First-principles data

r2SCAN+rVV10 predicts that CoGeMoSe6 in P1, triclinic has a unit cell volume (72 atoms) of 1656 Å³.
HSE06 predicts that Al7N8Sc in Cm, monoclinic has a unit cell volume of 346.6 Å³ and a number of formula units Z of 2.
HSE06 predicts that AsCs2F6K in Fm-3m, cubic has a cell volume (40 atoms) of 808.8 Å³ and a volume per atom of 20.22 Å³.
r2SCAN predicts that Co4IrTa in F-43m, cubic (remark: doubtful) has a unit cell volume (24 atoms) of 295.7 Å³.
MACE-MPA-0 (machine-learned potential) gives AsEuGaRu2 in I4mm, tetragonal a conventional cell volume (10 atoms) of 190.4 Å³.
BLYP gives Ni3Pd3Si2 in Pmmm, orthorhombic a volume of the conventional unit cell (8 atoms) of 107.7 Å³.
EAM (force field) gives Ta2W in Cmcm, orthorhombic a unit cell volume (Z = 4) of 206.3 Å³ and a volume per atom of 17.19 Å³.
PET-OMAD-S (machine-learned potential) predicts that AgTa3 in Pm-3n, cubic has a cell volume V of 138.4 Å³ and a number of formula units Z of 2.
r2SCAN gives BeP2Sr2 in Cmc2_1, orthorhombic a cell volume (20 atoms) of 495.9 Å³.
Stillinger-Weber (force field) gives Hg5Se2Te3 in Imm2 a unit-cell volume (20 atoms) of 627.5 Å³ and a volume per atom of 31.37 Å³.
AM05 predicts that ClMgN3Zr2 in P4/mmm, tetragonal has a unit-cell volume of 95.21 Å³ and a number of formula units Z of 1.
r2SCAN+rVV10 gives AuNb2S4 in R-3m, rhombohedral a cell volume V (hexagonal axes, Z = 3) of 396.5 Å³.
r2SCAN+rVV10 predicts that FeGeLa in I4_1md, tetragonal (remark: not the ground state) has a cell volume V of 269.8 Å³, a number of formula units Z of 4 and a volume per atom of 22.48 Å³.
HSE06 predicts that Cl4Cs2I2Te in I4/mmm, tetragonal has a cell volume (Z = 2) of 709.3 Å³ and a volume per atom of 39.41 Å³.
PBEsol gives Al2CS in P-4m2 a unit cell volume of 60.70 Å³, a number of atoms in the cell of 4 and a volume per atom of 15.18 Å³.
r2SCAN+U predicts that FeNi3O16P4 in Pm, monoclinic has a unit cell volume (Z = 1) of 258.5 Å³.
PET-MAD-S 1.6 (machine-learned potential) gives BaO6SnZr2 in P4/mmm, tetragonal a conventional cell volume (Z = 1) of 145.6 Å³.
MACE-MPA-0 (a learned potential that was trained on PBE), at its own relaxed structure and not DFT's gives SiS2-type beryllium dichloride a volume of the unit cell (12 atoms) of 347.0 Å³.
optB86b-vdW gives CsCl-type zirconium cobalt a cell volume (Z = 1) of 31.70 Å³ and a volume per atom of 15.85 Å³.
vdW-DF-C09 gives Ag2NiSn in P4/nmm a volume of the unit cell (8 atoms) of 132.1 Å³ and a volume per atom of 16.51 Å³.
LDA gives K2O8PbSe2 in R-3m, rhombohedral a volume of the unit cell (hexagonal axes) of 560.1 Å³ and a number of formula units Z of 3.
MACE-MPA-0 (machine-learned potential) predicts that C2CaO6Sn in R-3, rhombohedral has a conventional cell volume (hexagonal axes) of 409.0 Å³, a number of atoms in the cell of 30 and a volume per atom of 13.63 Å³.
r2SCAN+rVV10 predicts that La5SnSb4 in I4/m has a unit cell volume of 697.0 Å³ and a number of formula units Z of 2.
PBEsol predicts that CuNiRu2 in R-3m, rhombohedral has a cell volume V (hexagonal axes) of 147.6 Å³ and a number of formula units Z of 3.